Task: estimate the DFT (r2SCAN) result for GaAlO3 (space group R32, rhombohedral).
Answer: unit cell volume (hexagonal axes) 272.1 Å³ and number of formula units Z 6